r2SCAN run on AgSeO4 in Pnma finished: Néel transition temperature = 175 K, molecular-field ordering temperature = 255 K, Curie–Weiss temperature = -242 K, bandwidth of spin-wave excitations = 213 meV, spin-wave velocity along the fastest direction = 110 km s⁻¹, velocity of the slowest spin waves = 47 km s⁻¹
r2SCAN run on Y2CuO4 in Cmce finished: Néel transition temperature = 219 K, molecular-field ordering temperature = 417 K, Curie–Weiss temperature = -244 K, bandwidth of spin-wave excitations = 443 meV, spin-wave velocity along the fastest direction = 150 km s⁻¹
r2SCAN run on La2Co2In2C in C2/m (remark: The state that began with all its spins parallel has lost its moments, and lies 5.2 meV per spin above this order in r2SCAN, which is far less than parallel spins do in the model. So its spins don't follow the model, and none of these values can be relied on) finished: Néel transition temperature = 61 K, bandwidth of spin-wave excitations = 165 meV, spin-wave velocity along the fastest direction = 71 km s⁻¹
r2SCAN+U run on K2ZnCoF6 in Fm-3m finished: Néel transition temperature = 2.2 K, molecular-field ordering temperature = 5.6 K, Curie–Weiss temperature = -16 K
r2SCAN+U run on ordered Rb0.5Na3.5CoO3 in C2/m finished: Néel transition temperature = 5.0 K, molecular-field ordering temperature = 24 K, Curie–Weiss temperature = -21 K
r2SCAN run on CsYCoS3 in Cmcm finished: Néel transition temperature = 61 K, molecular-field ordering temperature = 149 K, Curie–Weiss temperature = -166 K, bandwidth of spin-wave excitations = 30 meV, spin-wave velocity along the fastest direction = 18 km s⁻¹, velocity of the slowest spin waves = 1.1 km s⁻¹
r2SCAN run on Gd(SO4)F in Pnma finished: Néel transition temperature = 0.57 K, molecular-field ordering temperature = 1.5 K, Curie–Weiss temperature = -1.5 K, bandwidth of spin-wave excitations = 0.11 meV, spin-wave velocity along the fastest direction = 0.066 km s⁻¹, velocity of the slowest spin waves = 0.02 km s⁻¹
r2SCAN+U run on MnSiO3 in P21/c finished: Néel transition temperature = 26 K, molecular-field ordering temperature = 65 K, Curie–Weiss temperature = -68 K, bandwidth of spin-wave excitations = 7.4 meV, spin-wave velocity along the fastest direction = 2.5 km s⁻¹, velocity of the slowest spin waves = 0.90 km s⁻¹; vs observed: MnSiO3 (rhodonite, P-1): Néel temperature = 7 K; MnSiO3 (triclinic, P-1): Curie-Weiss temperature = -45 K
r2SCAN+U run on CsSnMoF6 in Imma finished: Néel transition temperature = 2.1 K, molecular-field ordering temperature = 2.9 K, Curie–Weiss temperature = -2.5 K, bandwidth of spin-wave excitations = 0.52 meV, spin-wave velocity along the fastest direction = 0.30 km s⁻¹, velocity of the slowest spin waves = 0.22 km s⁻¹
r2SCAN+U run on melilite-type Ba2MnSi2O7 finished: Néel transition temperature = 3.3 K, molecular-field ordering temperature = 5.7 K, Curie–Weiss temperature = -5.5 K, bandwidth of spin-wave excitations = 0.61 meV, spin-wave velocity along the fastest direction = 0.36 km s⁻¹, velocity of the slowest spin waves = 0.09 km s⁻¹
r2SCAN+U run on Sr4CuZnW2O12 in P4/m finished: Néel transition temperature = 22 K, molecular-field ordering temperature = 50 K, Curie–Weiss temperature = -58 K, bandwidth of spin-wave excitations = 28 meV, spin-wave velocity along the fastest direction = 23 km s⁻¹
r2SCAN+U+rVV10 run on CsTl2Mn3Cl9 in R-3m finished: Néel transition temperature = 71 K, molecular-field ordering temperature = 139 K, Curie–Weiss temperature = -151 K, bandwidth of spin-wave excitations = 15 meV, spin-wave velocity along the fastest direction = 6.2 km s⁻¹, velocity of the slowest spin waves = 3.7 km s⁻¹
r2SCAN+U run on FeTiO3 in Cc finished: Néel transition temperature = 53 K, molecular-field ordering temperature = 85 K, Curie–Weiss temperature = -95 K, bandwidth of spin-wave excitations = 12 meV, spin-wave velocity along the fastest direction = 4.5 km s⁻¹, velocity of the slowest spin waves = 1.8 km s⁻¹; vs observed: FeTiO3 (ilmenite, R-3): Néel temperature = 57 K, Curie-Weiss temperature = 17 K
r2SCAN+U run on ZnCoF5 in C2/c finished: Néel transition temperature = 18 K, molecular-field ordering temperature = 65 K, Curie–Weiss temperature = -87 K, bandwidth of spin-wave excitations = 9.8 meV, spin-wave velocity along the fastest direction = 5.1 km s⁻¹
r2SCAN+U run on CrSnF5 in Immm finished: Néel transition temperature = 9.0 K, molecular-field ordering temperature = 63 K, Curie–Weiss temperature = -64 K, bandwidth of spin-wave excitations = 11 meV, spin-wave velocity along the fastest direction = 6.4 km s⁻¹
r2SCAN+U run on Ba2Fe(BO3)2 in P-1 finished: Néel transition temperature = 11 K, molecular-field ordering temperature = 22 K, Curie–Weiss temperature = -25 K, bandwidth of spin-wave excitations = 3.0 meV, spin-wave velocity along the fastest direction = 2.1 km s⁻¹, velocity of the slowest spin waves = 0.54 km s⁻¹
r2SCAN+U run on LiCo2O4 in C2/c finished: Néel transition temperature = 14 K, molecular-field ordering temperature = 20 K, Curie–Weiss temperature = -17 K, bandwidth of spin-wave excitations = 12 meV, spin-wave velocity along the fastest direction = 4.5 km s⁻¹, velocity of the slowest spin waves = 1.9 km s⁻¹
r2SCAN run on SrRuO4F in C2/m finished: Néel transition temperature = 17 K, molecular-field ordering temperature = 48 K, Curie–Weiss temperature = -32 K, bandwidth of spin-wave excitations = 24 meV, spin-wave velocity along the fastest direction = 6.9 km s⁻¹, velocity of the slowest spin waves = 5.2 km s⁻¹